Calculated properties

Mo9O26 (P2/c) by r2SCAN+U -> number of electrons in occupied 4d states per Mo atom 3.3, mean energy of the filled molybdenum 4d states measured from the valence band edge -6.14 eV, number of electrons in occupied 2p states per O atom 4.7, mean energy of the filled oxygen 2p states measured from the valence band edge -4.66 eV
C10H16O5 (P1), at 2 GPa by HSE06+BSE -> binding energy of the lowest Q = 0 exciton 1.690 eV, first bright exciton energy EX 6.246 eV, n_BSE(589 nm) 1.719
MgCo2Sn4 (R-3m) by r2SCAN -> 3d-projected local density of states at the Fermi level per eV per cobalt atom 0.86, 5s-projected local density of states at the Fermi level per eV per tin atom 0.034, 5p-projected local density of states at the Fermi level per eV per tin atom 0.34
GaGe2P (I-42d) by PET-OMat-S (machine-learned potential) (remark: without LO-TO splitting) -> highest Γ-point phonon frequency 341 cm⁻¹
CuAl0.875In0.125S2 (I-42d), random substitutional alloy by HSE06 -> calculated SOC-corrected band gap 2.71 eV, calculated bowing parameter b of the energy gap 1.79 eV
ZnMoN2 (P63mc) by r2SCAN -> formation energy per atom -0.4 eV atom⁻¹
NbVO5 (P4/nmm) by r2SCAN -> energy above the hull (EAH) 8 meV per atom, cohesive energy of the solid 6.33 eV atom⁻¹, density 3.96 g cm⁻³
Sr3Ce2ThAs6 (C2/m) by r2SCAN+rVV10 -> energy above the hull (EAH) 1 meV per atom, cohesive energy of the solid 4.82 eV atom⁻¹, density 5.91 g cm⁻³, E_form (SOC) -1.553 eV atom⁻¹
KTmTe2 (R-3m) by r2SCAN+rVV10 (remark: 4f levels left out) -> energy above the hull (EAH) 0.0 meV per atom, density 5.65 g cm⁻³, E_form (SOC) -1.615 eV atom⁻¹
K2Na2HgSb2 (R-3m) by r2SCAN+rVV10 -> number of electrons in occupied 5p states per Sb atom 4.6, mean energy of the filled antimony 5p states measured from the valence band edge -0.97 eV
Ba2Mg12Ga7 (P-3) by r2SCAN -> nearest-neighbour bond length d(Mg–Ga) 2.79 angstrom, nearest-neighbour bond length d(Ba–Ga) 3.52 angstrom
Tb3CuSnS7 (P63), antimony substituting for tin (Sb_{Sn}) by r2SCAN with HSE06 band edges -> 300 K emission peak width (FWHM) for capture of a CBM electron by the +1 charge state 0.44 eV
CrCoSi2 (P21) by r2SCAN -> net magnetization 0.2 μB per atom
CsRb2NpO5 (Immm) by r2SCAN -> electron DOS effective mass 36 m₀, CB effective density of states at 300 K 5.5e+21 per cm³, energy separation between the two lowest conduction bands 0.64 eV, effective mass of holes 3.8 m₀, density-of-states mass md* for holes 4.5 m₀, effective density of states in the valence band at 300 K 2.4e+20 per cm³
SrAg2SnGe (I4mm) by r2SCAN -> interband contribution to ε2 at 0.5 eV 27, interband contribution to ε2 at 0.75 eV 19, interband contribution to ε2 at 1 eV 12, interband contribution to ε2 at 1.25 eV 9.8, interband contribution to ε2 at 1.5 eV 8.1, interband contribution to ε2 at 2 eV 9.1
Nd2Ni7P4 (Pmn21) by r2SCAN -> 5d-projected local density of states at the Fermi level per eV per neodymium atom 0.54, 3d-projected local density of states at the Fermi level per eV per nickel atom 0.66, 3p-projected local density of states at the Fermi level per eV per phosphorus atom 0.32
CaLa2O4 (Pnma), electron carriers by HSE06+SOC -> largest ratio of power factor to scattering time at 600 K 12 ×10¹⁰ W/(m K² s), largest ratio of power factor to scattering time at 900 K 17 ×10¹⁰ W/(m K² s)
Hf7TiO16 (P1), electron carriers by HSE06+SOC (remark: The electrons are so heavy that they may hop rather than move in bands, which the calculation assumes) -> largest ratio of power factor to scattering time at 300 K 4.8 ×10¹⁰ W/(m K² s), largest ratio of power factor to scattering time at 600 K 4.4 ×10¹⁰ W/(m K² s), largest ratio of power factor to scattering time at 900 K 3.5 ×10¹⁰ W/(m K² s)
RuGa2 (Fddd), at 6 GPa by LDA -> V/N 13 Å³/atom
CdZn4Se5 (I-4m2), selenium self-interstitial (Se_{i}) by r2SCAN with HSE06 band edges -> E(+/0) - E_VBM 0.27 eV, E_CBM - E(+/0) 1.84 eV
Cs2Rb4Be2O5 (C2/m) by r2SCAN -> nearest-neighbour bond length d(Be–O) 1.58 angstrom, nearest-neighbour bond length d(Rb–O) 2.74 angstrom, nearest-neighbour bond length d(Cs–O) 2.96 angstrom
Rb2OsO3 (P63/m) by r2SCAN+rVV10 -> electric field gradient Vzz at O 3.56 ×10²¹ V/m², (Vxx − Vyy)/Vzz at the O site 0.63, magnitude of CQ(O) 2.20 MHz, highest pure quadrupole resonance frequency of oxygen 0.619 MHz
K2CuBi (Cmcm) by PET-MAD-S 1.6 (machine-learned potential) -> compression modulus 18 GPa
TlAgPuS3 (Cmcm) by r2SCAN -> effective electron mass in the a direction 3.9 m₀, me*[001] 6.0 m₀, effective electron mass in the b direction 46 m₀
α-Zr, neutral vacancy (V_{Zr}), Zr-rich by r2SCAN -> ΔEf 2.3 eV [experimental value: Zr (β (bcc), Im-3m): vacancy formation energy = 1.75 eV]
SrCaTiO4 (Cmcm) by PBEsol -> wavenumber of the lowest-lying optical phonon at the Brillouin zone centre (negative if imaginary) -118.2 cm⁻¹, average high-frequency dielectric constant 5.115, n_avg (long-wavelength limit, mean over directions) 2.262
Sc3Ag2Al7 (R-3m) by r2SCAN -> maximum ρλ over the transport axes 22.6 ×10⁻¹⁶ Ω m²
wurtzite CdTe (P63mc) by r2SCAN -> net magnetization 0.0 μB per atom
C18H42N4O4 (P-1) by r2SCAN+rVV10 -> energy above the hull (EAH) 53 meV per atom, cohesive energy of the solid 4.26 eV atom⁻¹, density 1.24 g cm⁻³
Ta3SnB2 (P63/mmc) by r2SCAN -> ⟨q_Bader⟩(Ta) 1.34 e, ⟨q_Bader⟩(Sn) -0.63 e, ⟨q_Bader⟩(B) -1.69 e
VRh3 (P63/mmc) by PBEsol -> formation energy per atom -0.4 eV atom⁻¹
GdAg2Si2(001) surface (I4/mmm), outermost layer a half layer of Ag, subsurface Si by r2SCAN -> local moment on the gadolinium atoms nearest the surface 7.10 μ_B